Simulation summary

Crystal, Space group, System, Theory, Remark, Result
4H-SiC, P63mc, "V on Si's site, site 2a at 0 0 0", DD-RSH-CAM, -, reorganization energy for hole capture by the q = -1 defect 0.39 eV; average phonon energy ⟨ħω⟩ for hole trapping at a defect of charge -1 92 meV; lower limit of the Huang-Rhys parameter for hole capture at q = -1 4.2
AgAlO2, P63/mmc, interstitial O, r2SCAN with HSE06 band edges, -, relaxation energy for electron capture in charge state +1 0.37 eV; average vibrational quantum for electron capture by a centre of charge +1 68 meV; lower limit on the Huang–Rhys factor for electron capture by a center of charge +1 5.4
La3SbS6, "Cmc21, no. 36", "sulfur vacancy defect, 8b site (0.16, 0.24, 0.78)", r2SCAN+rVV10 with HSE06 band edges, further charges may be stable, relaxation energy for electron capture in charge state +2 0.66 eV; average vibrational quantum for electron capture by a centre of charge +2 20 meV; classical barrier for electron capture by multiphonon emission at a center of charge +2 0.09 eV; emission bandwidth at 300 K for electron capture by a center of charge +2 0.45 eV
BaPd2S4, "P21/m, no. 11", "palladium vacancy defect, Wyckoff 2e, x = 0.52, y = 0.25, z = 0.01", r2SCAN with HSE06 band edges, further charges may be stable, relaxation energy for electron capture in charge state 0 0.18 eV; average vibrational quantum for electron capture by a centre of charge 0 19 meV; lower limit on the Huang–Rhys factor for electron capture by a center of charge 0 9.7; emission bandwidth at 300 K for electron capture by a center of charge 0 0.23 eV
2H-WSe2, -, chromium substitutional on tungsten, hybrid DFT (HSE06), -, relaxation energy for electron capture in charge state 0 0.17 eV; average vibrational quantum for electron capture by a centre of charge 0 19 meV; lower limit on the Huang–Rhys factor for electron capture by a center of charge 0 9.2